We ran MACE-MPA-0 (machine-learned potential) on Ir2O6Sr (space group P-31m, #162) and found that its unit cell volume (Z = 1) is 131.7 Å³. When AuIr2Mg6 (space group P-3m1, #164) is calculated with hybrid DFT (HSE06), the cell volume (Z = 1) is 152.2 Å³. We ran r²SCAN+D4 on HgIBr (space group P213) and found that its conventional cell volume is 472.2 Å³, its number of atoms in the cell is 12 and its volume per atom is 39.35 Å³. We ran AM05 on CaCuLaRu (space group Amm2, #38) and found that its volume of the unit cell (8 atoms) is 179.9 Å³. We ran r²SCAN+rVV10 on BiScN2 (space group R-3m) and found that its volume of the unit cell (hexagonal axes) is 166.4 Å³ and its number of formula units Z is 3. When AsCaSc3Si (space group P4/nmm, #129) is calculated with DFT (r2SCAN), the unit cell volume (12 atoms) is 265.3 Å³. When BiCoK3MgO6 (space group C2, #5) is calculated with PET-OMat-S (machine-learned potential), the conventional cell volume is 341.0 Å³ and the number of atoms in the cell is 24. We ran PET-MAD-S 1.6 (machine-learned potential) on BaO6PbZr2 (space group P4/mmm, #123) and found that its unit cell volume is 146.1 Å³ and its number of atoms in the cell is 10. We ran r²SCAN+rVV10 on Li2S3Sn (space group C2/c, #15) and found that its volume of the unit cell (Z = 8) is 863.5 Å³. We ran DFT-PBEsol on TiNi2Al5 (space group P2/m) and found that its unit-cell volume (8 atoms) is 111.7 Å³. When Hg4STe3Ti2 (space group P-3m1, #164) is calculated with DFT (r2SCAN), the cell volume V is 1083 Å³ and the number of formula units Z is 4. We ran DFT-PBEsol on FeSi-type RuSi (space group P213) and found that its conventional cell volume is 103.2 Å³ and its number of atoms in the cell is 8. When GeMg2SiSr2 (space group Pmc2_1, #26) is calculated with DFT-PBEsol, the volume of the unit cell is 298.6 Å³, the number of formula units Z is 2 and the volume per atom is 24.88 Å³. We ran vdW-DF3-opt2 on CdO4Zn3 (space group Pm-3m, #221) and found that its unit cell volume is 87.27 Å³, its number of formula units Z is 1 and its volume per atom is 10.91 Å³. We ran MACE-MPA-0 (machine-learned potential) on AlGa2InO6 (space group R-3, #148) and found that its unit-cell volume (hexagonal axes, 30 atoms) is 324.4 Å³. When Ga4TeSe2S (space group P3m1) is calculated with MACE-MPA-0+D3(BJ) (machine-learned potential), the unit cell volume is 202.5 Å³ and the number of formula units Z is 1. We ran hybrid DFT (HSE06) on SiTi3Zn2Zr3 (space group P-62m, #189) and found that its volume of the conventional unit cell (Z = 1) is 163.5 Å³ and its volume per atom is 18.17 Å³. When FeIr2Mo (space group Pmmm, #47) is calculated with DFT (r2SCAN) (remark: not the ground state), the volume of the unit cell (4 atoms) is 56.21 Å³. We ran r²SCAN+rVV10 on AsHRb2Sn (space group P2_1/m, #11) and found that its unit cell volume is 309.7 Å³ and its number of formula units Z is 2. We ran DFT (r2SCAN) on AlGaMn2Ni4 (space group P4/mmm, #123) and found that its volume of the unit cell is 96.00 Å³, its number of atoms in the cell is 8 and its volume per atom is 12.00 Å³. When CrMoO6 (space group P4/mmm) is calculated with DFT (LDA), the cell volume V is 99.68 Å³ and the number of formula units Z is 1. We ran DFT (r2SCAN) on C3CsSe6Ta6 (space group P-31m, #162) and found that its unit cell volume (Z = 1) is 349.3 Å³. We ran CHGNet 0.3.0 (machine-learned potential) on AgRu (space group R-3m, #166) and found that its unit cell volume (hexagonal axes) is 96.80 Å³ and its number of atoms in the cell is 6. When AgAuCuIn (space group P3m1, #156) is calculated with DFT (r2SCAN), the conventional cell volume (4 atoms) is 69.91 Å³.